Computed values

strained cells' levels (r2SCAN, without spin-orbit coupling) run on ordered Mg₀.₇₅Hg₀.₂₅Te [#121], temperature: 900, bands: hse06, carriers: holes, doping: 19 finished: deformation potential constant for holes = 1.0 eV
strained cells' levels (r2SCAN, without spin-orbit coupling) run on MgCdSe2 [Pna21], temperature: 300, bands: hse06, carriers: holes, doping: 19 finished: deformation potential constant for holes = 1.6 eV
strained cells' levels (r2SCAN, without spin-orbit coupling) run on Pb₂PoTe [#166], temperature: 300, bands: hse06, carriers: holes, doping: 19 finished: deformation potential constant for holes = 2.9 eV